With DFT-r2SCAN, we obtain for IrRh2 [#71] a plasma frequency of 8.41 eV, a rms Fermi velocity of 5.94 ×10⁵ m/s, a resistivity times mean free path of 4.41 ×10⁻¹⁶ Ω m², a lowest plasma frequency of 7.98 eV, a highest plasma frequency of 8.90 eV and a resistivity times mean free path along best axis of 3.94 ×10⁻¹⁶ Ω m².

With DFT-r2SCAN, we obtain for RuZr6Te2 [#189] a plasma frequency of 3.49 eV, a rms Fermi velocity of 3.90 ×10⁵ m/s, a resistivity times mean free path of 16.6 ×10⁻¹⁶ Ω m², a lowest plasma frequency of 2.10 eV, a highest plasma frequency of 5.25 eV and a resistivity times mean free path along best axis of 7.55 ×10⁻¹⁶ Ω m².

With DFT-r2SCAN, we obtain for AlIrSc [#62] a plasma frequency of 3.09 eV, a rms Fermi velocity of 3.15 ×10⁵ m/s, a resistivity times mean free path of 17.2 ×10⁻¹⁶ Ω m², a lowest plasma frequency of 2.51 eV, a highest plasma frequency of 3.48 eV and a resistivity times mean free path along best axis of 14.1 ×10⁻¹⁶ Ω m².

Calculations on V2RhPd [P4/mmm] with DFT-r2SCAN yield a plasma frequency of 5.46 eV, a rms Fermi velocity of 4.41 ×10⁵ m/s, a resistivity times mean free path of 8.03 ×10⁻¹⁶ Ω m², a lowest plasma frequency of 4.89 eV, a highest plasma frequency of 6.44 eV and a resistivity times mean free path along best axis of 5.86 ×10⁻¹⁶ Ω m².